* tetragonal CoSn$_2$ (cobalt distannide) (I4/mcm): r2SCAN rms displacement along one axis at 298 K (Co) 0.086 Å, rms displacement along one axis at 298 K (Sn) 0.079 Å
* orthorhombic SrWON$_2$ (Pca2$_1$): r2SCAN energy above hull 6 meV/atom, cohesive energy 6.04 eV/atom, density 8.05 g/cm³, formation energy with spin-orbit coupling -1.586 eV/atom
* hexagonal YSiB (P$\bar{6}$m2): r2SCAN shear modulus 115 GPa, Young's modulus 268 GPa
* trigonal Sn$_2$GeS$_2$Se$_4$ (P3m1): r2SCAN+D3(BJ) volume 24.0 Å³/atom